| Compound | Functional | Remark | Static relative permittivity εr |
|---|---|---|---|
| Si-N-H glass (32 at.% N and 26 at.% H, balance Si, ρ = 2.024 g/cm³) | DFT (r2SCAN) | a learned potential made the glass | 7.101 |
| Ge0.05Te0.1Se0.85 glass | DFT (r2SCAN) | a learned potential made the glass | 10.443 |